Calculations on Rh2NiYB (space group P4/mmm, tetragonal) with DFT-r2SCAN yield an electric field gradient V_zz at Y of -1.87 ×10²¹ V/m², a (V_xx − V_yy)/V_zz at the Y site of 0.00, an electric field gradient V_zz at Ni of 2.47 ×10²¹ V/m², a (V_xx − V_yy)/V_zz at the Ni site of 0.00, a magnitude of the Ni quadrupole coupling constant of 9.68 MHz and a Ni NQR frequency ν_NQR (highest line) of 4.84 MHz. With DFT-r2SCAN, we obtain for GaHf5 (space group Cmmm, orthorhombic) an electric field gradient V_zz at Ga of 2.66 ×10²¹ V/m², a (V_xx − V_yy)/V_zz at the Ga site of 0.13, a magnitude of the Ga quadrupole coupling constant of 11.0 MHz and a Ga NQR frequency ν_NQR (highest line) of 5.51 MHz. Calculations on Ti4C2SbTe (space group P-6m2, hexagonal) with DFT-r2SCAN yield an electric field gradient V_zz at C of 0.19 ×10²¹ V/m², a (V_xx − V_yy)/V_zz at the C site of 0.00, an electric field gradient V_zz at Sb of -26.6 ×10²¹ V/m², a (V_xx − V_yy)/V_zz at the Sb site of 0.00, a magnitude of the Sb quadrupole coupling constant of 349 MHz and a Sb NQR frequency ν_NQR (highest line) of 105 MHz. With r²SCAN+rVV10, we obtain for NaAg5Cl8 (space group I-4) an electric field gradient V_zz at Na of 1.14 ×10²¹ V/m², a (V_xx − V_yy)/V_zz at the Na site of 0.00, a magnitude of the Na quadrupole coupling constant of 2.87 MHz and a Na NQR frequency ν_NQR (highest line) of 1.44 MHz. Calculations on Zr2CuZn16 (space group R3m) with DFT-r2SCAN yield an electric field gradient V_zz at Cu of -1.62 ×10²¹ V/m², a (V_xx − V_yy)/V_zz at the Cu site of 0.00, a magnitude of the Cu quadrupole coupling constant of 8.60 MHz and a Cu NQR frequency ν_NQR (highest line) of 4.30 MHz. With DFT-r2SCAN, we obtain for MgLiCl3 (space group C2/m, monoclinic) an electric field gradient V_zz at Li of 0.025 ×10²¹ V/m², a (V_xx − V_yy)/V_zz at the Li site of 0.38, a magnitude of the Li quadrupole coupling constant of 0.024 MHz, a Li NQR frequency ν_NQR (highest line) of 0.012 MHz, an electric field gradient V_zz at Mg of 0.26 ×10²¹ V/m² and a (V_xx − V_yy)/V_zz at the Mg site of 0.31. With DFT-r2SCAN, we obtain for ordered Ba0.5Ca0.5Ga2 (space group Imm2, orthorhombic) an electric field gradient V_zz at Ba of 9.55 ×10²¹ V/m², a (V_xx − V_yy)/V_zz at the Ba site of 0.33, a magnitude of the Ba quadrupole coupling constant of 54.5 MHz, a Ba NQR frequency ν_NQR (highest line) of 27.7 MHz, an electric field gradient V_zz at Ca of 0.98 ×10²¹ V/m² and a (V_xx − V_yy)/V_zz at the Ca site of 0.17. Calculations on InZn6Ca2 (space group P-3m1, trigonal) with DFT-r2SCAN yield an electric field gradient V_zz at Ca of -0.18 ×10²¹ V/m², a (V_xx − V_yy)/V_zz at the Ca site of 0.00, a magnitude of the Ca quadrupole coupling constant of 0.173 MHz, a Ca NQR frequency ν_NQR (highest line) of 0.037 MHz, an electric field gradient V_zz at Zn of -1.89 ×10²¹ V/m² and a (V_xx − V_yy)/V_zz at the Zn site of 0.20. Calculations on U2ThK3O9 (space group P3m1, trigonal) with r²SCAN+U yield an electric field gradient V_zz at Th of -5.84 ×10²¹ V/m², a (V_xx − V_yy)/V_zz at the Th site of 0.00, a magnitude of the Th quadrupole coupling constant of 439 MHz and a Th NQR frequency ν_NQR (highest line) of 132 MHz. With DFT-r2SCAN, we obtain for SrYCuSi3 (space group Fmmm) an electric field gradient V_zz at Sr of 0.50 ×10²¹ V/m², a (V_xx − V_yy)/V_zz at the Sr site of 0.05, a magnitude of the Sr quadrupole coupling constant of 3.65 MHz, a Sr NQR frequency ν_NQR (highest line) of 0.609 MHz, an electric field gradient V_zz at Y of -2.03 ×10²¹ V/m² and a (V_xx − V_yy)/V_zz at the Y site of 0.01. With DFT-r2SCAN, we obtain for Y2ScAgC (space group P4/mmm) an electric field gradient V_zz at Ag of 8.14 ×10²¹ V/m², a (V_xx − V_yy)/V_zz at the Ag site of 0.00, an electric field gradient V_zz at C of -0.85 ×10²¹ V/m² and a (V_xx − V_yy)/V_zz at the C site of 0.00. With r²SCAN+U, we obtain for MgV4O10 (space group Pm) an electric field gradient V_zz at Mg of 0.88 ×10²¹ V/m², a (V_xx − V_yy)/V_zz at the Mg site of 0.49, a magnitude of the Mg quadrupole coupling constant of 4.22 MHz and a Mg NQR frequency ν_NQR (highest line) of 1.21 MHz. With r²SCAN+U, we obtain for Mn2La2RaO7 (space group I4/mmm, tetragonal) an electric field gradient V_zz at Mn of 1.11 ×10²¹ V/m², a (V_xx − V_yy)/V_zz at the Mn site of 0.00, a magnitude of the Mn quadrupole coupling constant of 8.83 MHz and a Mn NQR frequency ν_NQR (highest line) of 2.65 MHz. With r²SCAN+rVV10, we obtain for AgTlSbBr6 (space group P-31c, trigonal) an electric field gradient V_zz at Tl of -0.87 ×10²¹ V/m², a (V_xx − V_yy)/V_zz at the Tl site of 0.00, an electric field gradient V_zz at Ag of 1.15 ×10²¹ V/m², a (V_xx − V_yy)/V_zz at the Ag site of 0.00, an electric field gradient V_zz at Sb of 1.17 ×10²¹ V/m² and a (V_xx − V_yy)/V_zz at the Sb site of 0.00. Calculations on C18H28MnN6O2S2 (space group P-1, triclinic) with r²SCAN+rVV10 yield an electric field gradient V_zz at Mn of 6.34 ×10²¹ V/m², a (V_xx − V_yy)/V_zz at the Mn site of 0.12, a magnitude of the Mn quadrupole coupling constant of 50.6 MHz, a Mn NQR frequency ν_NQR (highest line) of 15.1 MHz, an electric field gradient V_zz at O of -17.2 ×10²¹ V/m² and a (V_xx − V_yy)/V_zz at the O site of 0.79. Calculations on Rb (space group I4/mmm, tetragonal) with DFT-r2SCAN yield an electric field gradient V_zz at Rb of 0.00 ×10²¹ V/m². With r²SCAN+rVV10, we obtain for NbTe2 (space group P63/mmc) an electric field gradient V_zz at Nb of -7.93 ×10²¹ V/m², a (V_xx − V_yy)/V_zz at the Nb site of 0.00, a magnitude of the Nb quadrupole coupling constant of 61.3 MHz, a Nb NQR frequency ν_NQR (highest line) of 10.2 MHz, an electric field gradient V_zz at Te of -11.3 ×10²¹ V/m² and a (V_xx − V_yy)/V_zz at the Te site of 0.00. Calculations on Pd3Ba2As5 (space group Ibam, orthorhombic) with DFT-r2SCAN yield an electric field gradient V_zz at Ba of 4.75 ×10²¹ V/m², a (V_xx − V_yy)/V_zz at the Ba site of 0.35, a magnitude of the Ba quadrupole coupling constant of 27.1 MHz and a Ba NQR frequency ν_NQR (highest line) of 13.8 MHz. With DFT-r2SCAN, we obtain for Ir2MgBa3O9 (space group P-3m1, trigonal) an electric field gradient V_zz at Mg of -0.05 ×10²¹ V/m², a (V_xx − V_yy)/V_zz at the Mg site of 0.00, a magnitude of the Mg quadrupole coupling constant of 0.223 MHz and a Mg NQR frequency ν_NQR (highest line) of 0.067 MHz. Calculations on C28H28O2P2 (space group P-1, triclinic) with r²SCAN+rVV10 yield an electric field gradient V_zz at P of -1.74 ×10²¹ V/m², a (V_xx − V_yy)/V_zz at the P site of 0.44, an electric field gradient V_zz at O of 8.39 ×10²¹ V/m², a (V_xx − V_yy)/V_zz at the O site of 0.09, a magnitude of the O quadrupole coupling constant of 5.19 MHz and an O NQR frequency ν_NQR (highest line) of 1.56 MHz. Calculations on FeGeO3 clinopyroxene with r²SCAN+U yield an electric field gradient V_zz at Ge of -9.50 ×10²¹ V/m², a (V_xx − V_yy)/V_zz at the Ge site of 0.37, a magnitude of the Ge quadrupole coupling constant of 45.0 MHz and a Ge NQR frequency ν_NQR (highest line) of 7.42 MHz. Calculations on Ba3Na3SbAs2 (space group P-62m, hexagonal) with r²SCAN+rVV10 yield an electric field gradient V_zz at Na of -0.37 ×10²¹ V/m², a (V_xx − V_yy)/V_zz at the Na site of 0.21, a magnitude of the Na quadrupole coupling constant of 0.919 MHz, a Na NQR frequency ν_NQR (highest line) of 0.463 MHz, an electric field gradient V_zz at Ba of 11.4 ×10²¹ V/m² and a (V_xx − V_yy)/V_zz at the Ba site of 0.10. Calculations on Ga8Cu2Co3 (space group Cmmm, orthorhombic) with DFT-r2SCAN yield an electric field gradient V_zz at Cu of -0.60 ×10²¹ V/m², a (V_xx − V_yy)/V_zz at the Cu site of 0.46, a magnitude of the Cu quadrupole coupling constant of 3.20 MHz and a Cu NQR frequency ν_NQR (highest line) of 1.65 MHz. Calculations on InNaOSe (space group Pmc2_1, orthorhombic) with DFT-r2SCAN yield an electric field gradient V_zz at Se of -21.3 ×10²¹ V/m² and a (V_xx − V_yy)/V_zz at the Se site of 0.45.